{"formula": "Pd4Ni3Ga", "sg": "I4/mmm, No. 139", "xc": "PBEsol+DMFT", "Sommerfeld coefficient γ [mJ/(mol K²)]": 92.24}
{"formula": "ZrNbSe4", "sg": "I-4m2, No. 119", "case": "uniaxially strained by -1.5% along [001]", "xc": "PBEsol+DMFT", "Sommerfeld coefficient γ [mJ/(mol K²)]": 6.066}
{"formula": "Ir3Ni4", "sg": "C2/m", "xc": "PBEsol+DMFT", "Sommerfeld coefficient γ [mJ/(mol K²)]": 23.471}
{"formula": "Co2NiCu", "sg": "I-4m2, No. 119", "xc": "PBEsol+DMFT", "Sommerfeld coefficient γ [mJ/(mol K²)]": 104.68}
{"formula": "BaMn3As3 (0001) surface", "sg": "P63/m, No. 176", "case": "10.2 Å thick layer", "xc": "PBEsol+DMFT", "Sommerfeld coefficient γ [mJ/(mol K²)]": 65.093}
{"formula": "ZrFe4Au", "sg": "F-43m, No. 216", "case": "-1.5% (001) biaxial strain", "xc": "PBEsol+DMFT", "Sommerfeld coefficient γ [mJ/(mol K²)]": 182.52}
{"formula": "Ni3Co3Ga2", "sg": "Pmmm, No. 47", "case": "+3.6% (001) biaxial strain", "xc": "PBEsol+DMFT", "Sommerfeld coefficient γ [mJ/(mol K²)]": 122.40}
{"formula": "Hf3TiRh2", "sg": "P4mm", "xc": "PBEsol+DMFT", "Sommerfeld coefficient γ [mJ/(mol K²)]": 11.106}